Calculations on Ti2CuAl3 (R-3m, #166) with r2SCAN meta-GGA yield an average vacancy-set energy of 2.00 eV.